Calculated properties

[PBE+D3(BJ)] cubic diamond (C): volume of the conventional unit cell (8 atoms) = 45.77 Å³
[r²SCAN+rVV10] K2CdSnBr6 (space group R3): volume of the conventional unit cell (hexagonal axes, 30 atoms) = 1008 Å³
[AM05] Li2BiCl5 (space group I4/m): volume of the conventional unit cell = 406.9 Å³, number of atoms in the cell = 16, volume per atom = 25.43 Å³
[DFT-PBEsol] trigonal BaSrCa2O2Te2 (space group P3m1): volume of the conventional unit cell = 228.0 Å³, number of atoms in the cell = 8
[hybrid DFT (HSE06)] ZrScAu2 (space group P4mm): volume of the conventional unit cell (4 atoms) = 79.67 Å³
[SCAN] Na6Si3OS8 (space group P21/c): volume of the conventional unit cell = 1550 Å³, number of formula units Z = 4
[BEEF-vdW] HfZr3N (space group Pm-3m): volume of the conventional unit cell (Z = 1) = 94.70 Å³, volume per atom = 18.94 Å³
[HSE06+D3] hexagonal EuIn2As2 (space group P6_3/mmc): volume of the conventional unit cell = 266.2 Å³, number of formula units Z = 2
[DFT (r2SCAN)] monoclinic NaInP2O7 (space group P2_1/c): volume of the conventional unit cell (Z = 4) = 559.7 Å³
[DFT (r2SCAN)] BiPO4 (space group I41/a): volume of the conventional unit cell = 282.0 Å³, number of atoms in the cell = 24, volume per atom = 11.75 Å³
[r²SCAN+SOC] monoclinic Nb2WCN2 (space group Pm): volume of the conventional unit cell = 64.71 Å³, number of atoms in the cell = 6
[r²SCAN+U] triclinic Li7W5O16 (space group P1): volume of the conventional unit cell = 292.9 Å³, number of atoms in the cell = 28
[DFT-PBE] Mg (space group Fm-3m): volume of the conventional unit cell = 92.50 Å³, number of atoms in the cell = 4
[PBE+U] tetragonal Eu2CuHg8 (space group P4/mmm): volume of the conventional unit cell (11 atoms) = 293.4 Å³
[PET-OMAD-S (machine-learned potential)] Cu2GaBSe4 (space group I-4): volume of the conventional unit cell (Z = 2) = 303.0 Å³
[DFT-PBEsol] monoclinic NiPd3Au3Al (space group C2): volume of the conventional unit cell (16 atoms) = 236.8 Å³, volume per atom = 14.80 Å³